Q: What does r2SCAN give for trigonal Ba<sub>3</sub>Cu<sub>2</sub>RuO<sub>9</sub> (P-3m1)?
A: The elastic constant C<sub>11</sub> is 228 GPa, the elastic constant C<sub>12</sub> is 92.6 GPa, the elastic constant C<sub>13</sub> is 62.4 GPa, the elastic constant C<sub>33</sub> is 231 GPa, the elastic constant C<sub>44</sub> is 43.0 GPa and the elastic constant C<sub>14</sub> is 31.2 GPa.

Q: What does r2SCAN give for tetragonal La<sub>2</sub>CoInGa (P4/mmm)?
A: The elastic constant C<sub>11</sub> is 98.9 GPa, the elastic constant C<sub>12</sub> is 30.4 GPa, the elastic constant C<sub>13</sub> is 36.2 GPa, the elastic constant C<sub>33</sub> is 153 GPa, the elastic constant C<sub>44</sub> is 26.8 GPa and the elastic constant C<sub>66</sub> is 10.1 GPa.

Task: estimate the r2SCAN result for rhombohedral ScSbO<sub>3</sub> (R3m).
Answer: elastic constant C<sub>11</sub> 187 GPa, elastic constant C<sub>12</sub> 96.6 GPa, elastic constant C<sub>13</sub> 44.0 GPa, elastic constant C<sub>33</sub> 105 GPa, elastic constant C<sub>44</sub> 24.9 GPa and elastic constant C<sub>14</sub> -5.9 GPa

Q: What does r²SCAN+rVV10 give for CsKTe5 (Cm)?
A: The elastic constant C<sub>11</sub> is 29.0 GPa, the elastic constant C<sub>12</sub> is 14.0 GPa, the elastic constant C<sub>13</sub> is 14.7 GPa, the elastic constant C<sub>22</sub> is 27.5 GPa, the elastic constant C<sub>23</sub> is 7.7 GPa and the elastic constant C<sub>33</sub> is 30.9 GPa.

Q: What does r2SCAN give for monoclinic SrGaSn<sub>2</sub> (C2/c) (remark: elastically unstable)?
A: The elastic constant C<sub>11</sub> is 58.1 GPa, the elastic constant C<sub>12</sub> is 34.1 GPa, the elastic constant C<sub>13</sub> is 24.6 GPa, the elastic constant C<sub>22</sub> is 66.4 GPa, the elastic constant C<sub>23</sub> is 22.4 GPa and the elastic constant C<sub>33</sub> is 70.2 GPa.

Q: What does r2SCAN give for tetragonal Rh<sub>5</sub>Ga<sub>4</sub>Al (P4/mmm)?
A: The elastic constant C<sub>11</sub> is 314 GPa, the elastic constant C<sub>12</sub> is 161 GPa, the elastic constant C<sub>13</sub> is 161 GPa, the elastic constant C<sub>33</sub> is 313 GPa, the elastic constant C<sub>44</sub> is 88.3 GPa and the elastic constant C<sub>66</sub> is 91.1 GPa.

Task: estimate the r²SCAN+U result for monoclinic Ba<sub>4</sub>Mo<sub>3</sub>O<sub>10</sub> (C2/m).
Answer: elastic constant C<sub>46</sub> 2.1 GPa

Q: What does r2SCAN give for Zr2CoAl8 (P4/mmm)?
A: The elastic constant C<sub>11</sub> is 233 GPa, the elastic constant C<sub>12</sub> is 55.2 GPa, the elastic constant C<sub>13</sub> is 59.4 GPa, the elastic constant C<sub>33</sub> is 241 GPa, the elastic constant C<sub>44</sub> is 78.6 GPa and the elastic constant C<sub>66</sub> is 78.5 GPa.

Q: What does r²SCAN+rVV10 give for monoclinic C<sub>16</sub>H<sub>12</sub>CoN<sub>2</sub>O<sub>6</sub> (P2<sub>1</sub>/c)?
A: The elastic constant C<sub>11</sub> is 54.5 GPa, the elastic constant C<sub>12</sub> is 18.9 GPa, the elastic constant C<sub>13</sub> is 27.4 GPa, the elastic constant C<sub>22</sub> is 31.1 GPa, the elastic constant C<sub>23</sub> is 18.1 GPa and the elastic constant C<sub>33</sub> is 34.1 GPa.

Q: What does r²SCAN+rVV10 give for monoclinic SrCaSn<sub>2</sub>Te<sub>4</sub> (P2/m)?
A: The elastic constant C<sub>44</sub> is 38.3 GPa, the elastic constant C<sub>55</sub> is 38.6 GPa, the elastic constant C<sub>66</sub> is 26.2 GPa, the elastic constant C<sub>15</sub> is -16.4 GPa, the elastic constant C<sub>25</sub> is 16.4 GPa and the elastic constant C<sub>35</sub> is 0.1 GPa.

Q: What does r2SCAN give for orthorhombic Zr<sub>3</sub>WN<sub>6</sub> (Cmc2<sub>1</sub>)?
A: The elastic constant C<sub>44</sub> is 51.1 GPa, the elastic constant C<sub>55</sub> is 61.0 GPa and the elastic constant C<sub>66</sub> is 61.5 GPa.

Task: estimate the r2SCAN result for monoclinic Mg<sub>4</sub>RhAu (C2/m).
Answer: elastic constant C<sub>11</sub> 88.0 GPa, elastic constant C<sub>12</sub> 52.6 GPa, elastic constant C<sub>13</sub> 39.9 GPa, elastic constant C<sub>22</sub> 125 GPa, elastic constant C<sub>23</sub> 70.2 GPa and elastic constant C<sub>33</sub> 114 GPa

Task: estimate the r2SCAN result for Au2(Se2O5)(SeO3)2 (C2/c).
Answer: elastic constant C<sub>44</sub> 10.9 GPa, elastic constant C<sub>55</sub> 8.9 GPa, elastic constant C<sub>66</sub> 6.8 GPa, elastic constant C<sub>15</sub> -18.0 GPa, elastic constant C<sub>25</sub> -3.5 GPa and elastic constant C<sub>35</sub> 0.9 GPa

Q: What does r2SCAN give for orthorhombic MgZn<sub>2</sub>S<sub>3</sub> (Cmc2<sub>1</sub>)?
A: The elastic constant C<sub>11</sub> is 112 GPa, the elastic constant C<sub>12</sub> is 56.1 GPa, the elastic constant C<sub>13</sub> is 45.2 GPa, the elastic constant C<sub>22</sub> is 112 GPa, the elastic constant C<sub>23</sub> is 45.6 GPa and the elastic constant C<sub>33</sub> is 125 GPa.

Task: estimate the r²SCAN+rVV10 result for C5H9N2NaO6 (P-1).
Answer: elastic constant C<sub>44</sub> 3.1 GPa, elastic constant C<sub>55</sub> 9.0 GPa, elastic constant C<sub>66</sub> 6.6 GPa, elastic constant C<sub>14</sub> -2.0 GPa, elastic constant C<sub>15</sub> 2.6 GPa and elastic constant C<sub>16</sub> -9.1 GPa

Task: estimate the r2SCAN result for orthorhombic Hf<sub>3</sub>TiN<sub>2</sub> (Amm2) (remark: elastically unstable).
Answer: elastic constant C<sub>44</sub> -4.6 GPa, elastic constant C<sub>55</sub> 142 GPa and elastic constant C<sub>66</sub> 155 GPa

Task: estimate the r2SCAN result for Y2Ni3P4 (P-4m2).
Answer: elastic constant C<sub>11</sub> 261 GPa, elastic constant C<sub>12</sub> 74.4 GPa, elastic constant C<sub>13</sub> 92.5 GPa, elastic constant C<sub>33</sub> 240 GPa, elastic constant C<sub>44</sub> 107 GPa and elastic constant C<sub>66</sub> 75.3 GPa

Q: What does r2SCAN give for monoclinic BaSr<sub>8</sub>In<sub>2</sub> (C2/m)?
A: The elastic constant C<sub>46</sub> is -0.3 GPa.

Q: What does r2SCAN give for orthorhombic Hf<sub>2</sub>Ni<sub>3</sub>P<sub>3</sub> (Pnma)?
A: The elastic constant C<sub>44</sub> is 96.2 GPa, the elastic constant C<sub>55</sub> is 87.2 GPa and the elastic constant C<sub>66</sub> is 131 GPa.

Task: estimate the r2SCAN result for HfTi2Ni2Pd2As4 (Pm).
Answer: elastic constant C<sub>46</sub> 0.5 GPa

Task: estimate the r2SCAN result for orthorhombic RbNa<sub>2</sub>NpO<sub>5</sub> (Immm) (remark: elastically unstable).
Answer: elastic constant C<sub>11</sub> 136 GPa, elastic constant C<sub>12</sub> 28.3 GPa, elastic constant C<sub>13</sub> 40.3 GPa, elastic constant C<sub>22</sub> 102 GPa, elastic constant C<sub>23</sub> 33.5 GPa and elastic constant C<sub>33</sub> 84.9 GPa

Q: What does r²SCAN+rVV10 and r²SCAN give for Tl2S5 (P212121)?
A: The elastic constant C<sub>11</sub> is 32.7 GPa, the elastic constant C<sub>12</sub> is 10.1 GPa, the elastic constant C<sub>13</sub> is 13.2 GPa, the elastic constant C<sub>22</sub> is 33.3 GPa, the elastic constant C<sub>23</sub> is 15.6 GPa and the elastic constant C<sub>33</sub> is 34.4 GPa.

Q: What does r²SCAN+rVV10 give for C5H7BrO2Pd (P-1)?
A: The elastic constant C<sub>11</sub> is 16.7 GPa, the elastic constant C<sub>12</sub> is 12.8 GPa, the elastic constant C<sub>13</sub> is 6.7 GPa, the elastic constant C<sub>22</sub> is 26.7 GPa, the elastic constant C<sub>23</sub> is 6.4 GPa and the elastic constant C<sub>33</sub> is 22.7 GPa.

Q: What does r2SCAN give for orthorhombic Ti<sub>2</sub>CuSi<sub>4</sub> (Cmcm)?
A: The elastic constant C<sub>44</sub> is 127 GPa, the elastic constant C<sub>55</sub> is 139 GPa and the elastic constant C<sub>66</sub> is 121 GPa.

Task: estimate the r²SCAN+rVV10 result for monoclinic Na<sub>2</sub>In<sub>2</sub>GeS<sub>6</sub> (Cc).
Answer: elastic constant C<sub>46</sub> 0.3 GPa

Q: What does r2SCAN give for La3CoWO6S3 (P63/m)?
A: The elastic constant C<sub>11</sub> is 201 GPa, the elastic constant C<sub>12</sub> is 81.0 GPa, the elastic constant C<sub>13</sub> is 65.0 GPa, the elastic constant C<sub>33</sub> is 210 GPa and the elastic constant C<sub>44</sub> is 49.9 GPa.

Q: What does r2SCAN give for orthorhombic TaNiPt<sub>4</sub> (Cmmm)?
A: The elastic constant C<sub>11</sub> is 346 GPa, the elastic constant C<sub>12</sub> is 203 GPa, the elastic constant C<sub>13</sub> is 225 GPa, the elastic constant C<sub>22</sub> is 368 GPa, the elastic constant C<sub>23</sub> is 199 GPa and the elastic constant C<sub>33</sub> is 346 GPa.

Q: What does r2SCAN give for monoclinic Ba<sub>8</sub>Sn<sub>2</sub>Sb (C2/m)?
A: The elastic constant C<sub>46</sub> is -0.3 GPa.

Q: What does r2SCAN give for monoclinic Sr<sub>2</sub>PdCu (P2<sub>1</sub>/m)?
A: The elastic constant C<sub>46</sub> is 0.6 GPa.

Task: estimate the r2SCAN result for monoclinic Ba<sub>8</sub>Ga<sub>2</sub>Ge (C2/m).
Answer: elastic constant C<sub>44</sub> 10.9 GPa, elastic constant C<sub>55</sub> 3.8 GPa, elastic constant C<sub>66</sub> 12.1 GPa, elastic constant C<sub>15</sub> -3.8 GPa, elastic constant C<sub>25</sub> -1.1 GPa and elastic constant C<sub>35</sub> -2.8 GPa

Q: What does r2SCAN give for orthorhombic LaPdCuAl<sub>5</sub> (Imm2)?
A: The elastic constant C<sub>44</sub> is 46.8 GPa, the elastic constant C<sub>55</sub> is 61.5 GPa and the elastic constant C<sub>66</sub> is 74.0 GPa.

Q: What does r²SCAN+U give for monoclinic SrMn<sub>4</sub>O<sub>8</sub> (C2/m)?
A: The elastic constant C<sub>44</sub> is 18.8 GPa, the elastic constant C<sub>55</sub> is 21.8 GPa, the elastic constant C<sub>66</sub> is 75.9 GPa, the elastic constant C<sub>15</sub> is -7.8 GPa, the elastic constant C<sub>25</sub> is 5.4 GPa and the elastic constant C<sub>35</sub> is 7.0 GPa.